Simulation summary

## Ni6In2N (P4/mmm, #123)
DFT (r2SCAN) results
second-order elastic constant C11: 279 GPa
second-order elastic constant C12: 141 GPa
second-order elastic constant C13: 138 GPa
second-order elastic constant C33: 223 GPa
second-order elastic constant C44: 62.9 GPa
second-order elastic constant C66: 75.0 GPa

## Ba3SbO6 (P2_1/c, #14)
DFT (r2SCAN) results
second-order elastic constant C46: 7.5 GPa

## AuSbTe (C2/c, #15)
r2SCAN+rVV10 results
second-order elastic constant C46: -0.5 GPa

## MgZrGaAl (Pmmm, #47)
DFT (r2SCAN) results
second-order elastic constant C11: 186 GPa
second-order elastic constant C12: 51.3 GPa
second-order elastic constant C13: 58.4 GPa
second-order elastic constant C22: 181 GPa
second-order elastic constant C23: 32.6 GPa
second-order elastic constant C33: 181 GPa

## Sr2GeTe2S2 (P2_1/m, #11)
r2SCAN+rVV10 results
second-order elastic constant C44: 22.2 GPa
second-order elastic constant C55: 25.4 GPa
second-order elastic constant C66: 15.9 GPa
second-order elastic constant C15: -7.7 GPa
second-order elastic constant C25: 1.8 GPa
second-order elastic constant C35: 7.7 GPa

## UVO5 (Pbcm)
r2SCAN+U results
second-order elastic constant C11: 351 GPa
second-order elastic constant C12: 46.9 GPa
second-order elastic constant C13: 46.1 GPa
second-order elastic constant C22: 305 GPa
second-order elastic constant C23: 153 GPa
second-order elastic constant C33: 327 GPa

## beta-Tl4CrI6
r2SCAN+U+rVV10 results
second-order elastic constant C44: 13.7 GPa
second-order elastic constant C55: 11.5 GPa
second-order elastic constant C66: 7.3 GPa

## Ag2CdSnS4 (Pc)
r2SCAN+rVV10 and r2SCAN results
second-order elastic constant C11: 91.8 GPa
second-order elastic constant C12: 49.3 GPa
second-order elastic constant C13: 46.6 GPa
second-order elastic constant C22: 75.9 GPa
second-order elastic constant C23: 51.4 GPa
second-order elastic constant C33: 73.8 GPa

## AgAlSiSe4 (I-4, #82)
r2SCAN+rVV10 and r2SCAN results
second-order elastic constant C16: -1.2 GPa

## Am2O2Br (C2/m, #12)
DFT (r2SCAN) results
second-order elastic constant C46: 4.4 GPa

## BaZr2O5 (C2/m, #12)
DFT (r2SCAN) results
second-order elastic constant C44: 76.8 GPa
second-order elastic constant C55: 41.7 GPa
second-order elastic constant C66: 52.3 GPa
second-order elastic constant C15: 1.0 GPa
second-order elastic constant C25: -6.4 GPa
second-order elastic constant C35: -10.7 GPa

## Er2Rh3Si (R-3m)
DFT (r2SCAN) results
second-order elastic constant C11: 275 GPa
second-order elastic constant C12: 83.9 GPa
second-order elastic constant C13: 108 GPa
second-order elastic constant C33: 296 GPa
second-order elastic constant C44: 34.7 GPa
second-order elastic constant C14: 3.9 GPa

## Mg6NiMnO8 (P4/mmm, #123)
r2SCAN+U results
second-order elastic constant C11: 301 GPa
second-order elastic constant C12: 102 GPa
second-order elastic constant C13: 102 GPa
second-order elastic constant C33: 305 GPa
second-order elastic constant C44: 132 GPa
second-order elastic constant C66: 134 GPa

## Ca2ZnGe2O7 (P-42_1m, #113)
DFT (r2SCAN) results
second-order elastic constant C11: 118 GPa
second-order elastic constant C12: 98.1 GPa
second-order elastic constant C13: 50.6 GPa
second-order elastic constant C33: 160 GPa
second-order elastic constant C44: 6.1 GPa
second-order elastic constant C66: 51.9 GPa

## PuH2 (Fm-3m, #225)
DFT (r2SCAN) results
second-order elastic constant C11: 107 GPa
second-order elastic constant C12: 51.0 GPa
second-order elastic constant C44: 60.4 GPa

## MgMn4O8 (Pc, #7)
r2SCAN+U results
second-order elastic constant C46: -5.0 GPa

## Co2AlB2 (Cmmm, #65)
DFT (r2SCAN) results
second-order elastic constant C11: 405 GPa
second-order elastic constant C12: 188 GPa
second-order elastic constant C13: 150 GPa
second-order elastic constant C22: 338 GPa
second-order elastic constant C23: 152 GPa
second-order elastic constant C33: 344 GPa

## VW5Ir6 (Immm, #71)
DFT (r2SCAN) results
second-order elastic constant C11: 501 GPa
second-order elastic constant C12: 229 GPa
second-order elastic constant C13: 306 GPa
second-order elastic constant C22: 604 GPa
second-order elastic constant C23: 231 GPa
second-order elastic constant C33: 502 GPa

## Bi6SeO12 (R-3, #148)
DFT (r2SCAN) results
second-order elastic constant C11: 96.4 GPa
second-order elastic constant C12: 51.7 GPa
second-order elastic constant C13: 55.6 GPa
second-order elastic constant C33: 214 GPa
second-order elastic constant C44: 16.8 GPa
second-order elastic constant C14: 13.9 GPa

## MgAu3Zn2 (P4/mmm, #123)
DFT (r2SCAN) results
second-order elastic constant C11: 130 GPa
second-order elastic constant C12: 113 GPa
second-order elastic constant C13: 108 GPa
second-order elastic constant C33: 135 GPa
second-order elastic constant C44: 53.7 GPa
second-order elastic constant C66: 56.5 GPa

## Pb2ZrTiO6 (Cm)
DFT (r2SCAN) results
second-order elastic constant C44: 72.7 GPa
second-order elastic constant C55: 64.4 GPa
second-order elastic constant C66: 10.5 GPa
second-order elastic constant C15: -6.0 GPa
second-order elastic constant C25: 8.8 GPa
second-order elastic constant C35: 23.7 GPa

## YBe2B4O8(BO3) (Pna21)
DFT (r2SCAN) results
second-order elastic constant C44: 62.5 GPa
second-order elastic constant C55: 52.9 GPa
second-order elastic constant C66: 59.7 GPa

## BaAg2Ga (P6_3/mmc, #194)
DFT (r2SCAN) results
second-order elastic constant C11: 87.5 GPa
second-order elastic constant C12: 38.1 GPa
second-order elastic constant C13: 21.8 GPa
second-order elastic constant C33: 68.9 GPa
second-order elastic constant C44: 10.0 GPa

## AuCu3-type YTl3
DFT (r2SCAN) results
second-order elastic constant C11: 71.5 GPa
second-order elastic constant C12: 46.0 GPa
second-order elastic constant C44: 20.8 GPa